Ba4BiTaO8 in Cmmm by SevenNet-0+D3(BJ) (machine-learned potential) -> lowest optical phonon at the zone centre (negative if imaginary) -100.9 cm⁻¹
TiTaWMo in Cmm2 by PBEsol -> lowest optical phonon at the zone centre (negative if imaginary) 83.77 cm⁻¹, electron-phonon coupling constant λ 0.647, electrons' mean free path at 300 K 4.587 nm
ordered Li0.5Na0.5AgSe in P-3m1, No. 164 by PBEsol -> lowest optical phonon at the zone centre (negative if imaginary) 35.37 cm⁻¹
zinc monoselenide in R3m, No. 160, -2% biaxial strain in the (0001) plane by r²SCAN -> lowest optical phonon at the zone centre (negative if imaginary) 43.51 cm⁻¹
Sc6PdAuIn4 in I4/mmm, No. 139 by PET-MAD-S 1.6 (machine-learned potential) -> lowest optical phonon at the zone centre (negative if imaginary) 33.09 cm⁻¹
MgHg3Te4 in Amm2, on the lattice of CdHg3Te4 by PBEsol -> lowest optical phonon at the zone centre (negative if imaginary) 17.63 cm⁻¹
PtPd2Al in P4/mmm by PBEsol -> lowest optical phonon at the zone centre (negative if imaginary) 113.5 cm⁻¹
CrRh6Ag in P4/mmm, No. 123 by SevenNet-l3i5 (machine-learned potential) -> lowest optical phonon at the zone centre (negative if imaginary) 98.29 cm⁻¹
Ga3Al4As4Sb3 in R3m, No. 160 by MACE-MPA-0 (machine-learned potential) -> lowest optical phonon at the zone centre (negative if imaginary) 28.29 cm⁻¹
LiTlS in P3m1, No. 156 by r²SCAN -> lowest optical phonon at the zone centre (negative if imaginary) 101.0 cm⁻¹, mean electronic relative permittivity 5.910, long-wavelength refractive index (mean over directions) 2.431, birefringence (extraordinary less ordinary index) -0.035
Ti2Ag in I4/mmm, No. 139 by r²SCAN -> lowest optical phonon at the zone centre (negative if imaginary) 127.7 cm⁻¹
orthorhombic mercury monoxide, -1% biaxial strain in the (001) plane by HSE06+D3 -> lowest optical phonon at the zone centre (negative if imaginary) 35.91 cm⁻¹
ordered Zr0.5Ti0.5Te2 in P2/m, No. 10, at 1.5 GPa by rVV10 -> lowest optical phonon at the zone centre (negative if imaginary) 75.06 cm⁻¹
Ag4Pd4Ge in I4/mmm, No. 139 by PBEsol -> lowest optical phonon at the zone centre (negative if imaginary) 87.76 cm⁻¹
ZrTa2C in Cmmm, No. 65 by PBEsol -> lowest optical phonon at the zone centre (negative if imaginary) 113.4 cm⁻¹
lithium hexafluorotitanate in Fm-3m, No. 225 by LDA -> lowest optical phonon at the zone centre (negative if imaginary) -230.3 cm⁻¹, mean electronic relative permittivity 2.441, long-wavelength refractive index (mean over directions) 1.562, birefringence (extraordinary less ordinary index) 0.000
CdHgZnSe3 in Pmm2, No. 25 by PET-OMat-S (machine-learned potential) -> lowest optical phonon at the zone centre (negative if imaginary) 23.68 cm⁻¹, mean lattice thermal conductivity at 300 K 1.514 W/(m K), mean lattice thermal conductivity at 300 K with a single isotope of each element 1.523 W/(m K)
Ru2Si in I4/mmm, on the lattice of Pt2Si by MACE-MPA-0 (machine-learned potential) (remark: doubtful) -> lowest optical phonon at the zone centre (negative if imaginary) 118.5 cm⁻¹
ordered Mg0.5Cd0.5O in R3m, No. 160 by PBEsol -> lowest optical phonon at the zone centre (negative if imaginary) 86.40 cm⁻¹
InAl2PAs2 in P3m1, +2% uniaxial strain along [0001] by PBEsol -> lowest optical phonon at the zone centre (negative if imaginary) 48.95 cm⁻¹, mean lattice thermal conductivity at 300 K 17.18 W/(m K), lattice thermal conductivity across the c axis at 300 K 20.00 W/(m K), lattice thermal conductivity along the c axis at 300 K 11.54 W/(m K), mean lattice thermal conductivity at 300 K with a single isotope of each element 17.19 W/(m K)
YSc2AlN4 in R-3m, No. 166, at 6 GPa by r²SCAN -> lowest optical phonon at the zone centre (negative if imaginary) 144.2 cm⁻¹
Ba2SrO3 in Immm, No. 71 by SevenNet-0 (machine-learned potential) -> lowest optical phonon at the zone centre (negative if imaginary) 70.28 cm⁻¹
Sc4Co in I4/m, No. 87, -0.5% biaxial strain in the (100) plane by MACE-MPA-0 (machine-learned potential) -> lowest optical phonon at the zone centre (negative if imaginary) 96.98 cm⁻¹
Rb2Sc2F4Br3Cl in I4mm, No. 107, -4.5% biaxial strain in the (001) plane by PBEsol -> lowest optical phonon at the zone centre (negative if imaginary) -124.3 cm⁻¹, mean electronic relative permittivity 3.079, long-wavelength refractive index (mean over directions) 1.755, birefringence (extraordinary less ordinary index) 0.184